{"formula": "cubic GdAg2In", "sg": "Pm-3m", "xc": "HSE06", "remark": "doubtful: it includes the strain energy of another functional's geometry", "energy relative to the Fm-3m order [meV/atom]": 172.1}